BCo3FeY (No. 191) by DFT (r2SCAN) -> net magnetic moment 0.00 μB per formula unit
Co3Cu (No. 65) by WC (remark: another spin order may be lower) -> net magnetic moment 4.96 μB per formula unit
La3Ir2Cu (Pnma) by DFT (r2SCAN) -> net magnetic moment 0.00 μB per formula unit
F6LiMoV (No. 102) by r²SCAN+rVV10 -> net magnetic moment 0.00 μB per formula unit